Sc2Sb2Se3Te3 (space group Pm); HSE06+D3; volume of the conventional unit cell: 284.3 Å³; number of formula units Z: 1
VCrPt6 (space group Fm-3m); DFT-PBE; volume of the conventional unit cell (32 atoms): 480.6 Å³
RuCo2GeSi2 (space group P4mm); DFT-HSE06; volume of the conventional unit cell: 69.94 Å³; number of formula units Z: 1; volume per atom: 11.66 Å³
CeNi2Si3 (space group I4/mmm); DFT-PBEsol; volume of the conventional unit cell: 362.9 Å³; number of formula units Z: 4; volume per atom: 15.12 Å³
Cu4Mg2HfTiO8 (space group C2); DFT-r2SCAN; volume of the conventional unit cell: 379.8 Å³; number of formula units Z: 2; volume per atom: 11.87 Å³
AgZnVS2O2 (space group C2); PET-OMAD-S (machine-learned potential); volume of the conventional unit cell (14 atoms): 256.6 Å³; volume per atom: 18.33 Å³
TmPdGa5 (space group P4/mmm); DFT-r2SCAN; volume of the conventional unit cell (Z = 1): 125.8 Å³; volume per atom: 17.97 Å³
CdP2O6 (space group Pbca); DFT-r2SCAN; volume of the conventional unit cell: 929.5 Å³; number of formula units Z: 8; volume per atom: 12.91 Å³
copper zinc germanium selenide (space group I-4); HSE06+D3; volume of the conventional unit cell (Z = 2): 338.1 Å³; volume per atom: 21.13 Å³
Sr2Pd4InGe3 (space group P-4m2); DFT-r2SCAN; volume of the conventional unit cell: 205.4 Å³; number of atoms in the cell: 10; volume per atom: 20.54 Å³
Ga2TeS (space group Pnnm); optB86b-vdW; volume of the conventional unit cell: 419.0 Å³; number of formula units Z: 4
ZnCdCu4O6 (space group Pmm2); SevenNet-l3i5 (machine-learned potential); volume of the conventional unit cell: 140.5 Å³; number of atoms in the cell: 12; volume per atom: 11.71 Å³
Zn7S5Se2 (space group I-4m2); DFT-PBEsol; volume of the conventional unit cell: 563.3 Å³; number of formula units Z: 2
ErPtSb (space group F-43m); DFT-PBEsol; volume of the conventional unit cell: 277.3 Å³; number of atoms in the cell: 12
Mn3FeSi4 (space group R3); DFT-PBE; volume of the conventional unit cell (hexagonal axes, Z = 3): 272.9 Å³; volume per atom: 11.37 Å³
AgZnAl (space group Imm2); DFT-r2SCAN; volume of the conventional unit cell (Z = 2): 94.56 Å³
ZrCu5 (space group F-43m); MACE-MPA-0 (machine-learned potential); volume of the conventional unit cell (24 atoms): 327.4 Å³
Ti2CSe (space group P63/mmc); DFT-r2SCAN; volume of the conventional unit cell: 107.4 Å³; number of atoms in the cell: 8
Sr2SbCl (space group R-3m); BEEF-vdW; volume of the conventional unit cell (hexagonal axes): 436.7 Å³; number of formula units Z: 3
Cd2ZrSiN4 (space group Pc); DFT-r2SCAN; volume of the conventional unit cell: 221.0 Å³; number of atoms in the cell: 16
CaCr7O12 (space group Im-3); DFT-PBEsol; volume of the conventional unit cell: 387.4 Å³; number of atoms in the cell: 40; volume per atom: 9.686 Å³
Nb6Pd3Au (space group Amm2); DFT-r2SCAN; volume of the conventional unit cell (Z = 2): 340.3 Å³; volume per atom: 17.01 Å³
Ga4AlZn3 (space group Imm2); PET-MAD-S 1.6 (machine-learned potential); volume of the conventional unit cell: 283.4 Å³; number of formula units Z: 2; volume per atom: 17.71 Å³
V3Mn4Si (space group R-3m); MACE-MPA-0 (machine-learned potential); volume of the conventional unit cell (hexagonal axes, 24 atoms): 280.9 Å³; volume per atom: 11.70 Å³